Calculated properties

LiCa2AgCl6 in R3 by LAK -> absorption edge at α = 10 μm⁻¹ 5.844 eV, reflectance R at λ = 589 nm 7.647 %, refractive index n (λ = 589 nm) 1.764, imaginary part of the refractive index at 589 nm 0.000, refractive index n (λ = 193 nm) 2.149, imaginary part of the refractive index at 193 nm 0.298
PdTeO3 in P21/m, +1% biaxial strain parallel to (001) by GW (G₀W₀@r2SCAN) -> absorption edge at α = 10 μm⁻¹ 3.076 eV, reflectance R at λ = 589 nm 17.84 %, refractive index n (λ = 589 nm) 2.463, imaginary part of the refractive index at 589 nm 0.001, refractive index n (λ = 193 nm) 2.184, imaginary part of the refractive index at 193 nm 1.138
ZrHf2SiO8 in P-42m by mBEEF -> absorption edge at α = 10 μm⁻¹ 5.727 eV, reflectance R at λ = 589 nm 13.09 %, refractive index n (λ = 589 nm) 2.134, imaginary part of the refractive index at 589 nm 0.000, refractive index n (λ = 193 nm) 2.691, imaginary part of the refractive index at 193 nm 0.542